DFT (PBEsol) run on Mo2NbSi2Zr [Pmn2_1] finished: conventional cell volume = 190.1 Å³, number of atoms in the cell = 12